Calculated properties

Ni3Ga7 (space group Im-3m, No. 229) was studied in r2SCAN meta-GGA, where its magnetic moment equals 0.00 μB/formula unit. Within r2SCAN+rVV10, KIO3 (space group Cm, No. 8) is found to have a magnetic moment of 0.00 μB/formula unit. Within r2SCAN+rVV10, Bi5SbO8(PO4)2 (space group P2, No. 3) is found to have a magnetic moment of 0.00 μB/formula unit. Within r2SCAN meta-GGA, β-Bi2O3 is found to have a magnetic moment of 0.00 μB/formula unit. Within WC, Fe2PtPdSi2 (space group P4mm) (remark: another spin order may be lower) is found to have a magnetic moment of 3.49 μB/formula unit. Within DFT (PBEsol), Y2CoNi4Si3 (space group P-4m2, No. 115) (remark: another spin order may be lower) is found to have a magnetic moment of 2.06 μB/formula unit. Within r2SCAN meta-GGA, InSbO4 (space group I41md, No. 109) is found to have a magnetic moment of 0.00 μB/formula unit. Gd4NiSi3O13 (space group P63, No. 173) was studied in r2SCAN meta-GGA (remark: the magnetic order is undecided), where its magnetic moment equals 2.00 μB/formula unit. Within r2SCAN meta-GGA, Pr4O4TeSe (space group P4/mmm) (remark: 4f moments left out) is found to have a magnetic moment of 0.00 μB/formula unit. Within r2SCAN meta-GGA, La5Ni6 (space group Cmmm) is found to have a magnetic moment of 0.00 μB/formula unit. B2 ZnMn (space group Pm-3m, No. 221) was studied in HSE06 hybrid DFT (remark: other calculations of this phase find no net moment), where its magnetic moment equals 4.12 μB/formula unit. Within r2SCAN meta-GGA, VWN3 (space group Fddd, No. 70) (remark: the magnetic order is undecided) is found to have a magnetic moment of 0.17 μB/formula unit. NaCu4S4 (space group C2/m) was studied in r2SCAN meta-GGA, where its magnetic moment equals 0.00 μB/formula unit. TlBaF5 (space group C2/c, No. 15) was studied in r2SCAN+rVV10, where its magnetic moment equals 0.00 μB/formula unit. Within r2SCAN+rVV10, Cs3AlBi2 (space group P21/c, No. 14) is found to have a magnetic moment of 0.00 μB/formula unit. Within r2SCAN+rVV10, Bi2Te3-type In2Te3 is found to have a magnetic moment of 0.00 μB/formula unit. Si13As9 (space group P2/m, No. 10) was studied in r2SCAN meta-GGA, where its magnetic moment equals 0.00 μB/formula unit. Within PBEsol+SOC, HfTaV (space group P3m1, No. 156) is found to have a magnetic moment of 0.42 μB/formula unit. Within LAK, ZrMoCo6 (space group Pmm2) (remark: another spin order may be lower) is found to have a magnetic moment of 7.59 μB/formula unit. AgMnAuAsTe4 (space group I-4, No. 82) was studied in r2SCAN meta-GGA (remark: another spin order may be lower), where its magnetic moment equals 4.00 μB/formula unit. LuHf2ZrN5 (space group Cm, No. 8) was studied in r2SCAN meta-GGA, where its magnetic moment equals 0.00 μB/formula unit. Within r2SCAN meta-GGA, Nb5Ge4 (space group Pnma, No. 62) is found to have a magnetic moment of 0.00 μB/formula unit. Within r2SCAN meta-GGA, NaLi7 (space group Fm-3m, No. 225) is found to have a magnetic moment of 0.00 μB/formula unit. Within SOGGA, Fe2Pd3Pt2Ni (space group Amm2, No. 38) (remark: another spin order may be lower) is found to have a magnetic moment of 7.74 μB/formula unit.